DFT results

M'-type thulium orthotantalate by r2SCAN meta-GGA → energy offset between the first and second valence bands 0.10 eV
ScPd<sub>3</sub>Au<sub>2</sub> in Cmmm, No. 65 by r2SCAN meta-GGA → unscreened Drude plasma frequency ħω_p 4.94 eV, minimum principal-axis bare plasma energy ħω_p,min 3.72 eV, energy of the lowest-lying plasmon 20.93 eV, α<sub>s</sub> (opaque sample) 44 %, visible light transmittance of a 10 nm film 21 %, width of the energy range where the principal components of Re ε differ in sign 0.00 eV
LaSc3(BO3)4 in C2/c by r2SCAN meta-GGA → hole eff. mass (b direction) 1.6 m_0, m<sub>h</sub>* (2° from a) 3.2 m_0, hole effective mass at 2° from the normal to the ab plane 6.1 m_0
PdNi<sub>4</sub>AlP in P4/mmm, No. 123, Ge replacing Al (GeAl), substituted fraction x = 1/4 by r2SCAN meta-GGA → near-Fermi-level density of states (DOS, window half-width ≈ 0.4 eV) 0.331 states/eV per atom